Computed values

NiV [R-3m] by r2SCAN => conventional cell volume (hexagonal axes) 70.55 Å³, number of formula units Z 3, volume per atom 11.76 Å³
Zr2Si2AsTe [P4mm] by r2SCAN => unit-cell volume 117.5 Å³, number of atoms in the cell 6, volume per atom 19.58 Å³
AgCo3C [Pm-3m] by HSE06 (remark: doubtful) => volume of the conventional unit cell (5 atoms) 58.81 Å³
GeSi5N8 [I-4] by PET-OMat-S+D3(BJ) (machine-learned potential) => unit cell volume 276.6 Å³, number of formula units Z 2
pyrite-type silica by vdW-DF3-opt1 => volume of the unit cell 88.95 Å³, number of atoms in the cell 12
calcium molybdate [P2/c] by PBEsol => volume of the unit cell (12 atoms) 151.3 Å³
rubidium hexafluoroarsenate [R-3m] by r2SCAN => volume of the conventional unit cell (hexagonal axes, Z = 3) 379.7 Å³
TlFeF6 [R-3] by HSE06 => unit cell volume (hexagonal axes, Z = 3) 369.8 Å³
AgMg3La8Si8 [P4/m] by r2SCAN => cell volume (20 atoms) 507.0 Å³, volume per atom 25.35 Å³
Cu2LaF6 [C2/m] by PBEsol => volume of the unit cell (Z = 2) 265.0 Å³
Ba3Ti2SnO9 [P4/mmm] by PBE => volume of the unit cell (Z = 1) 203.1 Å³
NiSO4·H2O [C2/c] by r²SCAN0 => cell volume (Z = 4) 339.8 Å³
Zn2Cd2MgS5 [Imm2] by PET-OMAD-S (machine-learned potential) => conventional cell volume (20 atoms) 439.6 Å³
LiO [P-6m2] by CAM-B3LYP => unit cell volume 32.27 Å³, number of atoms in the cell 4
Bi2SnZn [R3m] by r²SCAN+SOC => cell volume (hexagonal axes) 418.4 Å³, number of atoms in the cell 12
IrBa2O6 [Fm-3m] by PET-OMat-S (machine-learned potential) => unit cell volume (Z = 4) 570.8 Å³
Cd2Ge2As3P [C2] by r2SCAN => cell volume V 392.3 Å³, number of atoms in the cell 16, volume per atom 24.52 Å³
rock salt tantalum carbide [Fm-3m] by RPBE => unit cell volume (8 atoms) 90.79 Å³, volume per atom 11.35 Å³
RuK2O2F [P-3m1] by PBEsol => unit cell volume 82.69 Å³, number of formula units Z 1
rubidium niobate [R3m] by PBEsol => unit cell volume (hexagonal axes, 15 atoms) 201.1 Å³
Au2PdY [P4/mmm] by r2SCAN => volume of the unit cell (Z = 1) 76.16 Å³, volume per atom 19.04 Å³
Ta6B4C5 [C2/m] by PBEsol => unit cell volume 300.6 Å³, number of atoms in the cell 30
C2H3P [Cmc2_1] by LDA => unit cell volume (Z = 4) 272.5 Å³
LaCaN4 [C2] by r²SCAN+rVV10 => unit-cell volume 164.6 Å³, number of atoms in the cell 12